Calculated properties

According to PBEsol+DMFT, Co₃FeAl₄ [P4/mmm] has a γ of 12.240 mJ/(mol K²).

According to PBEsol+DMFT, GdCo₂Ge₂ [I4/mmm] has a γ of 9.120 mJ/(mol K²).

At the PBEsol+DMFT level, Zr₂Ta₂NbCo [C2/m] shows a γ of 9.912 mJ/(mol K²).

At the PBEsol+DMFT level, the (100) surface of Y4CoAg [C2/c] (8.1 Å film) shows a γ of 17.202 mJ/(mol K²).

According to PBEsol+DMFT, FePd2S2 [Ibam] has a γ of 7.525 mJ/(mol K²).

According to PBEsol+DMFT, Ti₃Nb₃Ir₂ [R32] has a γ of 13.216 mJ/(mol K²).

According to PBEsol+DMFT, WV [Pm-3m] has a γ of 4.664 mJ/(mol K²).

According to PBEsol+DMFT, MnCo₅Ga₆ [Immm] has a γ of 41.99 mJ/(mol K²).

At the PBEsol+DMFT level, Sc₂NiGa [P4/mmm] shows a γ of 6.816 mJ/(mol K²).

At the PBEsol+DMFT level, ZrW₃CrN₅ [R3m] (on the lattice of ZrNb3CrN5) shows a γ of 7.03 mJ/(mol K²).

According to PBEsol+DMFT, TiCoIrCu [P4₂22] (on the lattice of TiCoIrAl) has a γ of 14.424 mJ/(mol K²).

At the PBEsol+DMFT level, ScCo₂BSi [Fmm2] shows a γ of 5.155 mJ/(mol K²).